Ba3Al2S6 [#15] was studied in HSE06, where its high-frequency dielectric constant equals 4.35, its real part of the refractive index equals 2.09, its birefringence equals 0.062, its optical reflectivity at photon energies below E_g equals 0.124 and its α_e equals 37.0 Å³ per formula unit. CuMn2Te4 [Fd-3m] was studied in r2SCAN+rVV10, where its saturation magnetisation μ_0M_s equals 0.47 T and its spin polarisation at the Fermi level equals 76 %. CaCd11Zn4S16 [#121] was studied in r2SCANh, where its calculated band gap E_g equals 2.46 eV. LaCu3Co4O12 [#204] was studied in HSE06, where its high-frequency dielectric constant equals 7.66, its real part of the refractive index equals 2.77, its birefringence equals 0.000, its optical reflectivity at photon energies below E_g equals 0.220 and its α_e equals 30.1 Å³ per formula unit. TaRhGa [#187] was studied in r²SCAN, where its R at λ = 450 nm equals 57 %, its R at λ = 550 nm equals 55 %, its R at λ = 633 nm equals 55 % and its R at λ = 650 nm equals 55 %. Within r²SCAN, Sc6Ni5Al [#65] is found to have a Sc 3d PDOS per atom integrated over occupied states of 1.9, a centre of gravity of the occupied Sc 3d states with respect to the Fermi energy of -2.06 eV, a Ni 3d PDOS per atom integrated over occupied states of 8.9, a centre of gravity of the occupied Ni 3d states with respect to the Fermi energy of -2.03 eV, an Al 3p PDOS per atom integrated over occupied states of 2.7 and a centre of gravity of the occupied Al 3p states with respect to the Fermi energy of -2.47 eV. Au2CuAl [#225] was studied in r²SCAN, where its shear modulus G equals 29.3 GPa, its Young's modulus (Y) equals 82.5 GPa, its Poisson's ratio σ equals 0.41, its volumetric mass density equals 13.3 g/cm^3, its bulk modulus B equals 154 GPa and its universal anisotropy index A^U equals 10. The (010) surface of Ag3AuF12 [P-1] (ending in 2 F over 2 F and F) was studied in r²SCAN (remark: The work function lies outside the usual range, so it may be wrong), where its work function equals 10.40 eV. Within PBEsol, CdZn3O4 [P-4m2] (-1.5% biaxial strain in the (001) plane) is found to have a total energy per atom referenced to zero strain of 1.578 meV per atom and a half-trace of the in-plane stress tensor (compression negative) of -1.271 GPa. TaSi [#62] was studied in PBEsol, where its lowest ω_opt(Γ) (< 0 if imaginary) equals 99.59 cm⁻¹. Within Boltzmann equation in PET-MAD, on a structure that the potential relaxed and DFT didn't, with Si's mass set to 216, Be6SiS8 [#111] (temperature: 300, mass of: Si, mass: 216.0) is found to have a MLIP-BTE ⟨κ_l⟩ at 300 K with one element assigned a different mass of 27.65 W/m·K, a lattice thermal conductivity along the most conductive direction at 300 K from the Boltzmann transport equation (machine-learned potential, atomic mass of one element changed) of 31.09 W/m·K, a smallest principal value of the MLIP-based BTE lattice thermal conductivity tensor at 300 K with the mass of one element artificially altered of 20.77 W/m·K, a ratio of maximum to minimum directional lattice thermal conductivity at 300 K from the Boltzmann transport equation with a machine learning potential and a modified atomic mass for one element of 1.50, an isotopically pure κ_lat at 300 K (orientational average, phonon BTE, machine-learned force field, mass substitution on one element) of 29.37 W/m·K and an average fractional linewidth Γ/ω at T = 300 K from the ML-potential phonon BTE with a fictitious mass for one atomic species of 0.43 %. Within HSE06, SbAlPAs [#160] is found to have an atomic volume of 27.0 Å³/atom. Within r²SCAN, In2Ta2O5 [#63] is found to have an E_f of -2.29 eV per atom. Within r²SCAN, Mg4Pd5In [#123] is found to have a hyperbolic spectral bandwidth Δ(ħω) of 0.00 eV and an average interband contribution to Im(ε) in the 800–2500 nm range of 15. Within PBEsol, ZnMg3SeTe3 [#25] is found to have an ε_∞ (isotropic average) of 6.182 and a long-wavelength index of refraction (isotropic average) of 2.486. Within r2SCAN+rVV10, I4/m Ga2Te5(100) on R-3m TlBiTe2(0001) is found to have a work per unit area to separate the interface into two free surfaces of 0.33 J m⁻², a d_min (film–substrate) of 3.27 Å and an interface dipole barrier of 0.55 eV.